AlInZnSe4 in I-4, No. 82 by r²SCAN+rVV10 → elastic constant C16 1.5 GPa
GaCuPdMg3Y3 in P-6, No. 174 by r2SCAN → absolute value of eQV_zz/h at the copper nucleus 8.89 MHz, highest NQR transition frequency for Cu 4.45 MHz, principal EFG component Vzz at the Ga site 2.90 ×10²¹ V/m², quadrupole asymmetry parameter for gallium 0.00, absolute value of eQV_zz/h at the gallium nucleus 12.0 MHz, highest NQR transition frequency for Ga 5.99 MHz
barium magnesium fluoride in Cmc21, No. 36, for T = 300 K by r2SCAN → phonon frequency below which 50% of the heat is carried 43 cm⁻¹, phonon frequency below which 90% of the heat is carried 276 cm⁻¹
FeCr3Mo2 in R-3m, No. 166, +3% [11-20] uniaxial strain by PET-OMat-S (machine-learned potential) (remark: without LO-TO splitting) → highest phonon wavenumber at q = 0 (without LO–TO splitting) 366 cm⁻¹
CuLi6F12 in R-3, No. 148 by HSE06 → largest magnitude of the magnetisation integrated over one F-centred atomic sphere 0.17 μ_B
C14H12CdN4O5S2 in C2/c, No. 15 by r²SCAN+rVV10 → effective hole mass along the crystallographic c axis 12 m₀, mh* along b 16 m₀
Au2Ca2O3 in Cmcm, No. 63 by r2SCAN → net magnetic moment μ 0.00 μ_B/atom
C15H14O4 in P-1, No. 2 by r²SCAN+rVV10 → mean atoms-in-molecules (AIM) charge on C 0.15 e, mean atoms-in-molecules (AIM) charge on H 0.19 e, mean atoms-in-molecules (AIM) charge on O -1.24 e
Sn2SiS4 in P21/c, No. 14, mobile electrons by HSE06 + SOC → thermopower at 900 K for a doping level of 1e+18 cm⁻³ -702 μV K⁻¹, thermopower at 900 K for a doping level of 1e+19 cm⁻³ -503 μV K⁻¹, thermopower at 900 K for a doping level of 1e+20 cm⁻³ -306 μV K⁻¹, thermopower at 900 K for a doping level of 1e+21 cm⁻³ -115 μV K⁻¹
CdBa2O2I2 in C2/m, No. 12 by r²SCAN+rVV10 → energy above the ground-state hull 0.0 meV atom⁻¹, cohesive energy 4.23 eV atom⁻¹, density ρ 5.66 g cm⁻³, ΔEf with SOC -2.162 eV atom⁻¹
FeMoV4(110) in P4/mmm, No. 123, top layer FeMoV4, then FeMoV4 by r2SCAN → outward shift δz of outer V atoms with respect to mid-slab -0.05 angstrom, outward shift δz of outer Mo atoms with respect to mid-slab 0.04 angstrom, outward shift δz of outer Fe atoms with respect to mid-slab -0.17 angstrom
YbOs2 in P63/mmc by r2SCAN → mean atoms-in-molecules (AIM) charge on Yb 1.45 e, mean atoms-in-molecules (AIM) charge on Os -0.72 e
LaNi8P2 in C2/m by r2SCAN → CIELAB lightness L* 80, colour parameter a* 0.00, b* coordinate in CIELAB colour space 5, C*ab 5
Cu (111) on WB (112) by r²SCAN+rVV10 → work of interfacial separation per unit area 3.42 J/m2, work of adhesion (capped at twice the metal surface energy) 3.42 J/m2, contact angle 32 degrees, vertical distance across the interface 1.71 angstrom
potassium pentazolate in Pnma, No. 62 by HSE06 → calculated Eg 7.50 eV
Ag3MgSr2As4 in P-4m2, No. 115 by r2SCAN → interband part of Im ε(ω) at a photon energy of 3 eV 11, interband part of Im ε(ω) at a photon energy of 5 eV 7.6